Simulation summary

Q: What does DFT-HSE06 give for an O self-interstitial in a-Sc₄₀O₆₀ (mean over sites) (remark: this method missed its lab check; a learned potential made the glass)?
A: The vertical level above valence band (charge +1 to 0) is 2.79 eV, the vertical level below conduction band (charge +1 to 0) is 2.69 eV, the vertical level above valence band (charge -1 to -2) is 3.40 eV, the vertical level below conduction band (charge -1 to -2) is 2.08 eV, the vertical level above valence band (charge -2 to -1) is 0.16 eV and the vertical level below conduction band (charge -2 to -1) is 5.36 eV.